Within r2SCAN, intermetallic MgCu3 in Pm-3m is found to have a field gradient Vzz (Mg) of 0.00 ×10²¹ V/m², a field gradient Vzz (Cu) of -1.88 ×10²¹ V/m², a field gradient's asymmetry (Cu) of 0.00, a quadrupole coupling size (Cu) of 9.98 MHz and a highest NQR line (Cu) of 4.99 MHz. Within r2SCAN, LiAgPdF6 in P-31c is found to have a field gradient Vzz (F) of 20.4 ×10²¹ V/m² and a field gradient's asymmetry (F) of 0.24.